Ca2SeS (#187), Na_Ca center by r2SCAN, against HSE06's band edges => dopant acceptor ionisation energy from the valence-band edge 0.24 eV, ionization energy of the deepest defect level, measured from the nearer band edge 0.24 eV